Computed values

r²SCAN+rVV10 with HSE06 band edges gives the point defect La_Pb in rock-salt PbTe (No. 225) (at the defect's most favorable μ limit) an E_f(q = +1, EF = E_VBM) of -0.73 eV and an E_f(q = 0, EF = E_VBM) of 0.41 eV.
r²SCAN with HSE06 band edges predicts that the point defect N_Se in spinel MgSc2Se4 (at the defect's most favorable μ limit) has an E_f(q = +1, EF = E_VBM) of 2.69 eV, an E_f(q = 0, EF = E_VBM) of 2.58 eV and an E_f(q = -1, EF = E_VBM) of 2.64 eV.
r²SCAN with HSE06 band edges gives the point defect Cu_Sn in kesterite Cu2BeSnSe4 (at the defect's most favorable μ limit) an E_f(q = -3, EF = E_VBM) of 4.51 eV.
r²SCAN+rVV10 with HSE06 band edges predicts that vanadium on the Dy site in Cs3Tb2DyS6 (No. 12) (at the defect's most favorable μ limit) has an E_f(q = +2, EF = E_VBM) of -0.08 eV, an E_f(q = +1, EF = E_VBM) of 0.24 eV, an E_f(q = 0, EF = E_VBM) of 1.10 eV and an E_f(q = -1, EF = E_VBM) of 3.07 eV.
r²SCAN with HSE06 band edges predicts that the point defect Si_P in CdP2 (No. 33) (Wyckoff site 4a, (x, y, z) = (0.12, 0.44, 0.35), atomic chemical potentials minimizing the defect formation energy) has an E_f(q = +1, EF = E_VBM) of 1.49 eV, an E_f(q = 0, EF = E_VBM) of 1.56 eV and an E_f(q = -1, EF = E_VBM) of 2.23 eV.
r²SCAN with HSE06 band edges predicts that Cd vacancy in BiCdS2Br (C2/m) (site 2a at 0 0 0, in the growth that favours it most) (remark: further charges may be stable) has an E_f(q = +4, EF = E_VBM) of -1.15 eV, an E_f(q = +2, EF = E_VBM) of -0.13 eV, an E_f(q = 0, EF = E_VBM) of 1.76 eV and an E_f(q = -2, EF = E_VBM) of 3.59 eV.
r²SCAN with HSE06 band edges gives O vacancy in Ag2ScInO4 (P-3m1) (site 2d at 1/3 2/3 0.08, in equilibrium with the phases into which the crystal would decompose) (remark: further charges may be stable) an E_f(q = +2, EF = E_VBM) of 1.54 eV, an E_f(q = +1, EF = E_VBM) of 2.48 eV and an E_f(q = 0, EF = E_VBM) of 4.03 eV.
r²SCAN+rVV10 with HSE06 band edges gives the point defect W_Hf in 1T-HfS2 (No. 164) (at the defect's most favorable μ limit) an E_f(q = 0, EF = E_VBM) of 2.00 eV and an E_f(q = -1, EF = E_VBM) of 3.13 eV.
r²SCAN+rVV10 with HSE06 band edges predicts that the point defect C_O in matlockite-type BiOCl (at the defect's most favorable μ limit) (remark: further charges may be stable) has an E_f(q = -2, EF = E_VBM) of 8.85 eV.
r²SCAN with HSE06 band edges gives the point defect O_Se in PtGeSe (No. 29) (at the defect's most favorable μ limit) an E_f(q = 0, EF = E_VBM) of 1.56 eV.
r²SCAN+rVV10 with HSE06 band edges predicts that the point defect Zr_Er in spinel Er2MgSe4 (at the defect's most favorable μ limit) (remark: further charges may be stable) has an E_f(q = +1, EF = E_VBM) of -1.40 eV and an E_f(q = 0, EF = E_VBM) of 0.27 eV.
r²SCAN with HSE06 band edges predicts that Cl on O's site in Y2MoO3(SeO3)3 (P-1) (site 2i at 0.21 0.17 0.95, in the growth that favours it most) has an E_f(q = +1, EF = E_VBM) of -0.04 eV, an E_f(q = 0, EF = E_VBM) of 2.50 eV and an E_f(q = -1, EF = E_VBM) of 6.73 eV.
r²SCAN with HSE06 band edges gives N on O's site in monoclinic ZrO2 (P21/c) (site 4e at 0.43 0.17 0.66, in the growth that favours it most) (remark: further charges may be stable) an E_f(q = +3, EF = E_VBM) of -2.66 eV, an E_f(q = +2, EF = E_VBM) of -1.14 eV, an E_f(q = +1, EF = E_VBM) of 0.53 eV, an E_f(q = 0, EF = E_VBM) of 2.24 eV and an E_f(q = -1, EF = E_VBM) of 4.29 eV.
r²SCAN with HSE06 band edges gives S on F's site in Rb2PdF6 (Fm-3m) (in the growth that favours it most) an E_f(q = +1, EF = E_VBM) of -0.04 eV, an E_f(q = 0, EF = E_VBM) of 2.18 eV and an E_f(q = -1, EF = E_VBM) of 6.33 eV.
r²SCAN with HSE06 band edges predicts that Cl on S's site in BiGa2S4 (P4/nnc) (in the growth that favours it most) (remark: further charges may be stable) has an E_f(q = +1, EF = E_VBM) of -1.02 eV and an E_f(q = -1, EF = E_VBM) of 3.48 eV.
r²SCAN with HSE06 band edges gives the point defect Br_S in In6S7 (No. 11) (2e position (0.56, 0.25, 0.59), grown under conditions most conducive to this defect) an E_f(q = +1, EF = E_VBM) of -0.11 eV and an E_f(q = 0, EF = E_VBM) of 0.69 eV.
r²SCAN+rVV10 with HSE06 band edges predicts that the point defect I_Te in MgBe2Te3 (No. 9) (Wyckoff site 4a, (x, y, z) = (0.36, 0.4, 0.1), atomic chemical potentials minimizing the defect formation energy) has an E_f(q = +1, EF = E_VBM) of -0.28 eV, an E_f(q = 0, EF = E_VBM) of 2.06 eV and an E_f(q = -1, EF = E_VBM) of 4.51 eV.
r²SCAN with HSE06 band edges predicts that the point defect Na_Ag in Na4AgF5 (No. 71) (at the defect's most favorable μ limit) (remark: Its formation energy is below zero at every Fermi level, so either the crystal takes up this defect in bulk, or a competing phase that would limit it isn't listed) has an E_f(q = 0, EF = E_VBM) of -0.15 eV.
r²SCAN+rVV10 with HSE06 band edges gives the point defect V_Ga in beta-GaS (at the defect's most favorable μ limit) an E_f(q = +1, EF = E_VBM) of 3.50 eV, an E_f(q = -1, EF = E_VBM) of 3.29 eV, an E_f(q = -2, EF = E_VBM) of 5.56 eV and an E_f(q = -3, EF = E_VBM) of 7.60 eV.
r²SCAN with HSE06 band edges gives O on N's site in Mg2AsN3 (Cmc21) (site 8b at 0.15 0.19 0.41, in equilibrium with the phases into which the crystal would decompose) an E_f(q = 0, EF = E_VBM) of 2.54 eV and an E_f(q = -1, EF = E_VBM) of 5.47 eV.
r²SCAN with HSE06 band edges predicts that Pr vacancy in PrBO3 (Pnma) (in the growth that favours it most) (remark: further charges may be stable) has an E_f(q = +3, EF = E_VBM) of 6.77 eV, an E_f(q = +1, EF = E_VBM) of 5.96 eV, an E_f(q = 0, EF = E_VBM) of 7.67 eV, an E_f(q = -1, EF = E_VBM) of 7.94 eV, an E_f(q = -2, EF = E_VBM) of 8.80 eV and an E_f(q = -3, EF = E_VBM) of 10.89 eV.
r²SCAN+rVV10 with HSE06 band edges gives the point defect Se_i in skippenite (Bi2TeSe2) (at the defect's most favorable μ limit) (remark: further charges may be stable) an E_f(q = +1, EF = E_VBM) of 1.46 eV and an E_f(q = 0, EF = E_VBM) of 1.51 eV.
r²SCAN+rVV10 with HSE06 band edges predicts that the point defect Rh_Mo in molybdenite (MoS2) (No. 194) (at the defect's most favorable μ limit) has an E_f(q = +1, EF = E_VBM) of 2.51 eV, an E_f(q = 0, EF = E_VBM) of 2.86 eV, an E_f(q = -1, EF = E_VBM) of 3.63 eV, an E_f(q = -2, EF = E_VBM) of 5.03 eV and an E_f(q = -3, EF = E_VBM) of 6.91 eV.
r²SCAN+rVV10 with HSE06 band edges predicts that Ca on Zn's site in CaZn2Sb2 (P-3m1) (in the growth that favours it most) has an E_f(q = 0, EF = E_VBM) of 1.08 eV.